Computed values

C10H15N3O8 (space group P1), at 4 GPa / r²SCAN+D3(BJ) (remark: doubtful) / orientationally averaged effective hole mass (harmonic average) 4.487 m_e
Ba5S4Se (space group C2/m) / DFT-r2SCAN / orientationally averaged effective hole mass (harmonic average) 0.628 m_e
tin hafnium oxide SnHfO3 (space group P21/m) / MN15-L / orientationally averaged effective hole mass (harmonic average) 0.908 m_e
LuBaO6I (space group P312) / DFT-r2SCAN (remark: doubtful) / orientationally averaged effective hole mass (harmonic average) 4.854 m_e
CsRbK2Cd4As4 (space group C2/m) / HSE12 / orientationally averaged effective hole mass (harmonic average) 0.107 m_e
RbAlAsH (space group P3m1) / DFT-HSE06 (remark: doubtful) / orientationally averaged effective hole mass (harmonic average) 0.351 m_e
barium cadmium sulfide BaCd2S3 (space group Immm) / DFT-PBEsol / orientationally averaged effective hole mass (harmonic average) 0.544 m_e
ScGa2BN4 (space group R3m) / DFT-r2SCAN / orientationally averaged effective hole mass (harmonic average) 0.618 m_e
BaCdO2 (space group R-3m) / vdW-DF-cx / orientationally averaged effective hole mass (harmonic average) 0.918 m_e
C6H5NO3 (space group P21/m), at p = 4 GPa / rVV10 / orientationally averaged effective hole mass (harmonic average) 1.651 m_e
potassium lead sulfide K2Pb2S3 (space group C2/m) / DFT-PBEsol / orientationally averaged effective hole mass (harmonic average) 0.491 m_e / G_H 9.50 GPa / aggregate Young's modulus Y (VRH) 24.24 GPa / ν_VRH 0.276 / longitudinal acoustic velocity (polycrystalline average) 2.657 km/s
C5H4N2O2 (space group P21/m), -2% [010] uniaxial strain / HSE06+D3 (remark: doubtful) / orientationally averaged effective hole mass (harmonic average) 6.553 m_e